Calculated properties

1. Ru2NiBa3O9 (No. 164): DFT (r2SCAN) mean local plus induced spin moment per Ni atom 1.91 μB, mean local plus induced spin moment per Ru atom 2.77 μB
2. Cu3RuMnAs (No. 11): DFT (r2SCAN) ρ 8.81 g cm⁻³, energy relative to competing phases 74 meV atom⁻¹, cohesive energy E_c 4.13 eV/atom, total DOS at the Fermi energy 0.29 per eV per atom